DFT results

Ca3C3Br2 (Cmcm) by DFT (r2SCAN) → electron effective mass along the c axis 0.40 m_0, electron m* (∥ b) 0.69 m_0, electron effective mass m_e* along the a direction 1.3 m_0
ZnMnCr4S8 (F-43m) by DFT (r2SCAN) → energy of the lowest non-ferromagnetic order relative to the ferromagnetic state -3 meV per magnetic atom
Ce7Pt3 (P63mc) by DFT (r2SCAN) → net magnetization 0.0 Bohr magnetons per atom
Cd3Zn2Se2Te3 (Imm2), +2% biaxial strain in the (010) plane, other dimensions held by DFT (r2SCAN) → E_strained − E_unstrained 7.892 meV/atom, mean biaxial stress (tension positive) 2.025 GPa
CaVScO4 (P21/c), random alloy by r2SCAN+U → energy of mixing 12.2 meV/atom, mixing enthalpy interaction parameter 0.171 eV per shared site, crystallographic density D_x 4.25 g/cm3, excess volume relative to Vegard's law 0.1 %
Ba2InPaO6 (Fm-3m) by r2SCAN shifted to the HSE06 gap → long-wavelength index of refraction 1.95, clamped-ion dielectric permittivity ε(∞) 3.80, refractive index at 589 nm 1.98, Abbe no. 45, photon energy hν at the 1 per micron onset of direct absorption 6.01 eV, computed absorption onset relative to the band gap 0.79 eV
SrNdAgSe2S (Cmcm) by r2SCAN+rVV10 → effective mass of electrons 0.67 m_0
Ta5Fe (P4/mmm), +1.2% (100) biaxial strain by DFT (r2SCAN) → softest optical mode frequency at q = 0 (negative if unstable) 64.41 cm^-1